Simulation summary

Task: estimate the DFT (r2SCAN) result for B35 FeGe.
Answer: volume of the unit cell 88.02 Å³ and number of formula units Z 3

Task: estimate the optPBE-vdW result for GaInMo2O6 (space group Pm, no. 6).
Answer: volume of the unit cell 136.6 Å³ and number of formula units Z 1

Task: estimate the r2SCAN+U result for CrCoLiF6 (space group P42nm, no. 102).
Answer: volume of the unit cell (Z = 2) 195.8 Å³ and volume per atom 10.88 Å³

Task: estimate the DFT-LDA result for UFe4Al8 (space group I4/mmm).
Answer: volume of the unit cell 354.5 Å³, number of formula units Z 2 and volume per atom 13.63 Å³

Q: What does PET-MAD-S 1.6+D3(BJ) (machine-learned potential) give for Al2Cu2Se3Te (space group C2, no. 5)?
A: The volume of the unit cell (16 atoms) is 361.3 Å³.

Q: What does r2SCAN+rVV10 give for Tl3Sr2CeSe6 (space group C2/m)?
A: The volume of the unit cell is 727.0 Å³, the number of formula units Z is 2 and the volume per atom is 30.29 Å³.

Q: What does DFT (r2SCAN) give for LiNa2S3 (space group Cm, no. 8)?
A: The volume of the unit cell is 529.7 Å³ and the number of formula units Z is 4.

Task: estimate the DFT (r2SCAN) result for PdZr6Se2 (space group P-62m, no. 189).
Answer: volume of the unit cell (9 atoms) 181.2 Å³

Task: estimate the DFT (r2SCAN) result for Pt3Y2Si (space group P21/c, no. 14).
Answer: volume of the unit cell (Z = 4) 461.3 Å³

Task: estimate the DFT (r2SCAN) result for VSi (space group Fm-3m, no. 225).
Answer: volume of the unit cell (Z = 4) 115.4 Å³

Q: What does rigid-ion Morse (force field) give for Ca2ZrTiO6 (space group P4/mmm)?
A: The volume of the unit cell is 127.2 Å³ and the number of formula units Z is 1.

Task: estimate the DFT (r2SCAN) result for M-NbYO4.
Answer: volume of the unit cell 295.7 Å³ and number of atoms in the cell 24

Q: What does DFT (r2SCAN) give for Li2Si2O5 (space group Ccc2, no. 37)?
A: The volume of the unit cell (Z = 4) is 406.1 Å³.

Task: estimate the DFT (r2SCAN) result for rock salt LaP (space group Fm-3m, no. 225).
Answer: volume of the unit cell 223.8 Å³ and number of formula units Z 4

Task: estimate the DFT (r2SCAN) result for TaCrO4 (space group P2/c, no. 13).
Answer: volume of the unit cell (Z = 2) 127.9 Å³

Q: What does rev-vdW-DF2 give for SnZrSSe3 (space group Cm, no. 8)?
A: The volume of the unit cell is 304.2 Å³ and the number of atoms in the cell is 12.